1. β-Mg3As2 (P-3m1): DFT (r2SCAN) Mg-projected mean phonon frequency 215 1/cm, As-projected mean phonon frequency 146 1/cm
2. Y5Sc (Cm): DFT (r2SCAN) plasma energy ħω_p 2.62 eV, √⟨v_F²⟩ 3.13 ×10⁵ m/s, electrical resistivity times electron MFP 23.9 ×10⁻¹⁶ Ω m², smallest principal plasma frequency 2.31 eV, largest principal value of ωp 2.93 eV, best-axis ρλ 19.9 ×10⁻¹⁶ Ω m²
3. Ti6FeCo (#139): DFT (r2SCAN) 450 nm reflectance 51 %, 550 nm reflectance 53 %, 633 nm reflectance 55 %, 650 nm reflectance 55 %
4. a-SiO2-Al2O3 (molar ratio 85.7:14.3): r2SCAN+rVV10 (remark: a learned potential made the glass) density d 2.30 g/cm3
5. film of CaSe(100) (Fm-3m) on SrZn2P2(0001) (P-3m1): r2SCAN+rVV10 work of separation (WoS) 0.57 J/m^2, closest atomic contact across the interface 2.67 angstrom, interface dipole potential step ΔV -0.93 eV
6. orthorhombic TiNiSi (#62), free carriers (electrons): r2SCAN+SOC (remark: The undoped crystal's own electrons and holes change the coefficient by 10 μV/K or more up to 10²⁰ per cm³ at 300 K, up to 10²¹ at 600 K and up to 10²¹ at 900 K, and the second set's often at heavier doping and lower temperature too. Those values hang on the overlap, and on giving electrons and holes the same relaxation time. HSE06 gives these bands no gap) peak τ-scaled power factor σS²/τ at 300 K 6.5 ×10¹⁰ W/(m K² s), peak τ-scaled power factor σS²/τ at 600 K 18 ×10¹⁰ W/(m K² s), peak τ-scaled power factor σS²/τ at 900 K 16 ×10¹⁰ W/(m K² s)
7. LiNpVO6 (P-1): r2SCAN+U average atomic basin volume of lithium from Bader analysis 3.4 Å³, average atomic basin volume of neptunium from Bader analysis 14.9 Å³, average atomic basin volume of vanadium from Bader analysis 7.5 Å³, average atomic basin volume of oxygen from Bader analysis 17.0 Å³
8. CoNi8Rh4 (C2/m): DFT (r2SCAN) cobalt 3d occupation number per atom 7.6, Co 3d-band center vs. EF (occupied states) -3.07 eV, nickel 3d occupation number per atom 8.7, Ni 3d-band center vs. EF (occupied states) -2.29 eV, rhodium 4d occupation number per atom 8.3, Rh 4d-band center vs. EF (occupied states) -3.15 eV
9. Ba2Sr5Ca (Pbam): DFT (r2SCAN) Ba-site Vzz 1.83 ×10²¹ V/m², ηQ(Ba) 0.48, magnitude of e²qQ/h at the Ba site 10.4 MHz, highest Ba NQR frequency 5.42 MHz, Ca-site Vzz -0.64 ×10²¹ V/m², ηQ(Ca) 0.52
10. Ti5CoAs2 (#140): r2SCAN+SOC MAE density -0.43 MJ/m³, magnetic anisotropy ΔE -0.33 meV per magnetic atom, total spin magnetisation (μ₀M_spin) 0.17 T
11. SrY12Co6 (#204): DFT (r2SCAN) computed band-gap energy 0.0 eV
12. ZnGa6Sn (#2): DFT (r2SCAN) Fermi-level DOS projected onto Zn 3d orbitals (per eV per Zn atom) 0.011, Fermi-level DOS projected onto Ga 4s orbitals (per eV per Ga atom) 0.079, Fermi-level DOS projected onto Ga 4p orbitals (per eV per Ga atom) 0.26, Fermi-level DOS projected onto Sn 5s orbitals (per eV per Sn atom) 0.076, Fermi-level DOS projected onto Sn 5p orbitals (per eV per Sn atom) 0.33
13. KFe2S2 (#139): MS-PBEl (remark: doubtful: it includes the strain energy of another functional's geometry) formation enthalpy -0.5 eV atom⁻¹
14. Ca2CuO4 (#139): TM V/N 12 Å3/atom
15. InGa5Sb4As2 (#1): DFT (PBEsol) lowest ω_opt(Γ) (< 0 if imaginary) 42.24 1/cm
16. CoRh7 (#225): DFT (r2SCAN) magnetization 0.44 T, spin polarization P at the Fermi energy -12 %
17. Ba2ZnO2F2 (#139): DFT (r2SCAN) computed band-gap energy 1.9 eV
18. Ba2Sr6RhIr (Fm-3m): DFT (r2SCAN) modulus of the Ba atomic spin moment with SO coupling 0.26 μB, modulus of the Rh atomic spin moment with SO coupling 0.21 μB, total spin mag. moment incl. SO coupling 2.46 μB per formula unit
19. CsNa2LaCl6 (#146): r2SCAN+rVV10 computed band-gap energy 5.0 eV
20. Au3Sn2Sb, (110) thin film, film thickness ~13 Å, plane indexed on the ordered lattice, In replacing the outermost Sn atoms: HISS computed band-gap energy 0.0 eV
21. K2Ca3Si3O10 (#15): r2SCAN shifted to the HSE06 gap RI (long-wavelength limit) 1.66, ion-clamped dielectric constant 2.75, optical constant n at 589 nm 1.67, Δn(λ → ∞) 0.004, birefringence Δn at 589 nm 0.004, Abbe number Vd 66
22. Ba3Hf2O5S2 (#139): DFT (r2SCAN) barium 5p occupation number per atom 5.9, mean energy of the filled barium 5p states measured from the valence band edge -11.32 eV, hafnium 5d occupation number per atom 1.9, mean energy of the filled hafnium 5d states measured from the valence band edge -3.54 eV, oxygen 2p occupation number per atom 5.1, mean energy of the filled oxygen 2p states measured from the valence band edge -2.82 eV
23. Li2ZnGaAlS5 (#21): r2SCAN+rVV10 V/N 19 Å3/atom
24. ScHf3N (#31): DFT (r2SCAN) λ at the reflectance dip 560 nm, dip reflectance 48 %
25. SrMgZn2 (#194): DFT (r2SCAN) avg. Bader charge (Sr) 1.35 e, avg. Bader charge (Mg) 1.34 e, avg. Bader charge (Zn) -1.35 e
26. MgAu2F8 (#97): AK13 median energy of optical transitions 6.599 eV
27. GdNi2As2 (#139): DFT (r2SCAN) real relative permittivity (n² − k²) at 633 nm -0.97, imaginary part of the dielectric constant at a wavelength of 633 nm 15
28. Zn7Al (I4/mmm): PET-MAD-S 1.6 (machine-learned potential) formation enthalpy 0.0 eV atom⁻¹
29. Li3LaI6 (#12): hybrid DFT (HSE06) computed band-gap energy 4.1 eV
30. Na3CuO2 (#136): DFT (r2SCAN) (remark: without LO-TO splitting) highest phonon wavenumber at q = 0 (without LO–TO splitting) 690 1/cm
31. Sc2TiN3 (#71): DFT (r2SCAN) (remark: without LO-TO splitting) highest phonon wavenumber at q = 0 (without LO–TO splitting) 596 1/cm
32. Ca2Mg(CO3)3 (P31c), at 300 K: DFT (r2SCAN) median group velocity of heat-carrying phonons 2.8 km/s